{"formula": "monoclinic PbSnZn2Te4 (lead tin zinc telluride)", "sg": "C2/m", "xc": "r2SCAN", "atomic volume [Å³/atom]": 28.2}
{"formula": "tetragonal Ta4NiRh intermetallic", "sg": "I422", "xc": "r2SCAN", "Ta 5d electron count per atom (filled states)": 4.0, "occupied Ta 5d band centre relative to EF [eV]": -2.26, "Ni 3d electron count per atom (filled states)": 8.7, "occupied Ni 3d band centre relative to EF [eV]": -2.67, "Rh 4d electron count per atom (filled states)": 8.1, "occupied Rh 4d band centre relative to EF [eV]": -3.98}
{"formula": "tetragonal Sr2Cu3O4Br2", "sg": "I4/mmm", "xc": "r2SCAN+U", "mean net atomic charge of Sr from Bader analysis [e]": 1.61, "mean net atomic charge of Cu from Bader analysis [e]": 1.12, "mean net atomic charge of O from Bader analysis [e]": -1.25, "mean net atomic charge of Br from Bader analysis [e]": -0.80}
{"formula": "trigonal Pd2In3 intermetallic", "sg": "P-3m1", "xc": "r2SCAN", "mean net atomic charge of Pd from Bader analysis [e]": -0.75, "mean net atomic charge of In from Bader analysis [e]": 0.50}
{"formula": "BaPdCuGa", "sg": "R3m", "xc": "AM05", "density of states within about 0.2 eV of the Fermi energy [states/eV per atom]": 0.621, "average electron speed at the Fermi level [10⁵ m/s]": 4.936}
{"formula": "monoclinic TaNb2Te5 (tantalum niobium telluride)", "sg": "C2/m", "xc": "r2SCAN+rVV10", "remark": "the magnetic order is undecided", "maximum on-site magnetic moment [μB]": 0.33, "magnetisation μ0M [T]": 0.00, "spin polarization ratio at the Fermi energy (absolute value) [%]": 0.00, "energy advantage of parallel spin alignment over the best alternative arrangement [meV per magnetic atom]": 0.0}
{"formula": "triclinic C10H14MnN8O2", "sg": "P-1", "xc": "r2SCAN+rVV10", "magnetic moment [μB/atom]": 0.00}
{"formula": "BaAl2O(BO3)2", "sg": "R32", "case": "Be on B's site, in the growth that favours it most", "xc": "r2SCAN with HSE06 band edges", "remark": "further charges may be stable", "formation energy for EF in the middle of the band gap [eV]": 1.03}
{"formula": "ZrNb2W", "sg": "P4/mmm", "xc": "PET-OMat-S (machine-learned potential)", "remark": "without LO-TO splitting", "top zone-centre optical mode [cm⁻¹]": 206}
{"formula": "monoclinic AsTe", "sg": "C2", "xc": "r2SCAN+rVV10", "remark": "has imaginary modes; without LO-TO splitting", "top zone-centre optical mode [cm⁻¹]": 226}
{"formula": "PdAu2F5", "sg": "C2/m", "xc": "r2SCAN", "remark": "doubtful: it includes the strain energy of another functional's geometry", "formation enthalpy [eV/atom]": -0.97}
{"formula": "rhombohedral Sr2AuAs (strontium gold arsenide)", "sg": "R-3m", "xc": "r2SCAN+rVV10", "in-plane (ab) hole effective mass [m_e]": 1.9, "hole effective mass along the c axis [m_e]": 0.44}
{"formula": "tetragonal IrZn2 intermetallic", "sg": "P4/mmm", "xc": "r2SCAN", "Ir 5d electron count per atom (filled states)": 8.6, "occupied Ir 5d band centre relative to EF [eV]": -2.57, "Zn 3d electron count per atom (filled states)": 10, "occupied Zn 3d band centre relative to EF [eV]": -7.02}
{"formula": "rhombohedral InSnTe (indium tin telluride)", "sg": "R-3m", "case": "at 300 K", "xc": "r2SCAN+rVV10", "median group velocity of heat-carrying phonons along the direction of lowest thermal conductivity [km/s]": 0.93, "median phonon lifetime (heat-carrying modes, minimum-κ direction) [ps]": 120}
{"formula": "rhombohedral Ba6SnNb4O18 (barium tin niobium oxide)", "sg": "R-3m", "case": "N incorporated on the O sublattice (NO), site 18h at 0.16 0.84 0.69", "xc": "HSE06", "trap depth Ec − Et (2+/3+) [eV]": 4.55, "trap level Et − Ev (0/2+) [eV]": 1.59, "trap depth Ec − Et (0/2+) [eV]": 3.18, "trap level Et − Ev (1-/0) [eV]": 1.61, "trap depth Ec − Et (1-/0) [eV]": 3.16}
{"formula": "trigonal LaAgMo2O8 (lanthanum silver molybdenum oxide)", "sg": "P-3m1", "xc": "r2SCAN", "electron effective mass mn* (density of states) [m_e]": 16, "300 K effective density of conduction-band states NC [per cm³]": 1.6e+21, "energy separation between the two lowest conduction bands [eV]": 0.00, "valence band DOS mass [m_e]": 49, "300 K effective density of valence-band states NV [per cm³]": 8.6e+21, "energy offset between the first and second valence bands [eV]": 0.00}
{"formula": "Mg2CrN3", "sg": "Cmc21", "xc": "r2SCAN", "B0 [GPa]": 101}
{"formula": "tetragonal Sc5Ru4Ir intermetallic", "sg": "P4/mmm", "xc": "r2SCAN", "remark": "metallic, and in good metals electrons carry most of the heat", "bulk-to-shear modulus ratio": 2.43, "speed of sound (longitudinal) [km/s]": 5.40, "transverse acoustic velocity [km/s]": 2.78, "average elastic wave velocity vm [km/s]": 3.12, "Debye temperature TD [K]": 366, "lower limit of lattice thermal conductivity [W/m-K]": 0.95}
{"formula": "orthorhombic Cu3Ag3Zn2 intermetallic", "sg": "Amm2", "xc": "r2SCAN", "reflectance at a wavelength of 450 nm [%]": 63, "reflectance at a wavelength of 550 nm [%]": 83, "reflectance at a wavelength of 633 nm [%]": 90, "reflectance at a wavelength of 650 nm [%]": 90}
{"formula": "MoCr2PtN", "sg": "P4/mmm", "xc": "r2SCAN", "real dielectric function ε1(633 nm)": -1.2, "imaginary permittivity ε″ at 633 nm": 21}
{"formula": "monoclinic Na2Ce2NpS6 (sodium cerium neptunium sulfide)", "sg": "C2/m", "xc": "r2SCAN+rVV10 shifted to the HSE06 gap", "computed absorption onset relative to the band gap [eV]": 0.04, "optical absorption edge at 10 μm⁻¹ (direct transitions only) [eV]": 2.30, "coefficient of direct absorption for 589 nm light [per μm]": 0.00, "maximum theoretical PV efficiency for a 0.5-micrometer-thick absorber (direct absorption only) [%]": 12.5}
{"formula": "FeGaIn", "sg": "Pmmm", "case": "on the lattice of FeGaAl", "xc": "PBEsol", "density of states within about 0.2 eV of the Fermi energy [states/eV per atom]": 0.656, "average electron speed at the Fermi level [10⁵ m/s]": 4.406, "maximum atom-resolved spin moment [μB]": 0.000}
{"formula": "orthorhombic La2GaAs (lanthanum gallium arsenide)", "sg": "Cmcm", "xc": "r2SCAN+rVV10", "mean La Bader volume [Å3]": 25.1, "mean Ga Bader volume [Å3]": 30.6, "mean As Bader volume [Å3]": 36.5}
{"formula": "monoclinic SnTeSe", "sg": "P2_1/m", "xc": "rev-vdW-DF2", "theoretical density [g/cm³]": 5.97, "E_compound − E_competing phases [meV/atom]": 87, "density of states at the Fermi level [per eV per atom]": 0.10}
{"formula": "CuTa2Se5", "sg": "Cmcm", "xc": "r2SCAN+rVV10", "zz component of the Cu electric-field-gradient tensor in its principal axis system [×10²¹ V/m²]": 2.11, "EFG asymmetry (Cu)": 0.10, "unsigned quadrupole coupling constant (QCC) of Cu [MHz]": 11.2, "maximum copper nuclear quadrupole resonance (NQR) frequency [MHz]": 5.62, "zz component of the Ta electric-field-gradient tensor in its principal axis system [×10²¹ V/m²]": -17.8, "EFG asymmetry (Ta)": 0.68}
{"formula": "rhombohedral Fr4OsO6 (francium osmium oxide)", "sg": "R-3c", "xc": "r2SCAN", "zz component of the O electric-field-gradient tensor in its principal axis system [×10²¹ V/m²]": 2.57, "EFG asymmetry (O)": 0.06, "unsigned quadrupole coupling constant (QCC) of O [MHz]": 1.59, "maximum oxygen nuclear quadrupole resonance (NQR) frequency [MHz]": 0.478}
{"formula": "spinel Y2MgS4", "sg": "Fd-3m", "case": "holes", "xc": "r2SCAN with spin–orbit coupling", "thermoelectric power (TEP) at 600 K with doping of 1e+18 per cubic centimetre [μV K⁻¹]": 710, "thermoelectric power (TEP) at 600 K with doping of 1e+19 per cubic centimetre [μV K⁻¹]": 512, "thermoelectric power (TEP) at 600 K with doping of 1e+20 per cubic centimetre [μV K⁻¹]": 318, "thermoelectric power (TEP) at 600 K with doping of 1e+21 per cubic centimetre [μV K⁻¹]": 148}
{"formula": "cubic SrGd2O4 (strontium gadolinium oxide)", "sg": "Fd-3m", "xc": "r2SCAN", "electron band mass [m_e]": 0.48}
{"formula": "Hg3GeO4", "sg": "P1", "xc": "r2SCAN+rVV10", "computed band gap [eV]": 2.03}
{"formula": "tetragonal NbV2W intermetallic", "sg": "P4/mmm", "xc": "r2SCAN", "ρλ figure of merit along the worst transport axis [×10⁻¹⁶ Ω m²]": 9.96}
{"formula": "Y2Ti2O5Se2", "sg": "I4/mmm", "case": "at 600 K", "xc": "r2SCAN", "a-axis lattice thermal conductivity [W/m-K]": 3.7, "b-axis lattice thermal conductivity [W/m-K]": 3.7, "phonon thermal conductivity parallel to c [W/m-K]": 1.6}
{"formula": "rock-salt LiBr", "case": "neutral Br monovacancy (VBr), net charge 0, unpaired electrons: 1", "xc": "HSE06", "remark": "this method missed its lab check", "formation energy relative to ½ Br2(g) [eV]": 4.30}